tetragonal TiTa2Ge2 (P4/mbm) by r²SCAN => distance to the convex hull 65 meV/atom, cohesive energy (E_coh) 6.15 eV/atom, electronic density of states at the Fermi level N(E_F) 0.26 per eV per atom, bare Sommerfeld coefficient 3.10 mJ/(mol K²), density 11.36 g/cm3, spin-orbit-corrected formation energy per atom -0.473 eV/atom
V8C2N (C2/m) by r²SCAN => distance to the convex hull 66 meV/atom, cohesive energy (E_coh) 5.77 eV/atom, electronic density of states at the Fermi level N(E_F) 0.58 per eV per atom, bare Sommerfeld coefficient 15.1 mJ/(mol K²), density 5.93 g/cm3
orthorhombic Ba2AuSi3 (Fmmm) by r²SCAN => distance to the convex hull 0.0 meV/atom, cohesive energy (E_coh) 4.24 eV/atom, electronic density of states at the Fermi level N(E_F) 0.16 per eV per atom, bare Sommerfeld coefficient 2.22 mJ/(mol K²), density 5.87 g/cm3, spin-orbit-corrected formation energy per atom -0.669 eV/atom
tetragonal La5ScMg4 (P4/mmm) by r²SCAN => distance to the convex hull 26 meV/atom, cohesive energy (E_coh) 3.13 eV/atom, electronic density of states at the Fermi level N(E_F) 0.99 per eV per atom, bare Sommerfeld coefficient 23.3 mJ/(mol K²), density 4.40 g/cm3